| formula | symmetry | theory | interband ε2 (3 eV) | interband ε2 (5 eV) |
|---|---|---|---|---|
| YNiAs | P6̄m2 | r2SCAN | 6.0 | 8.6 |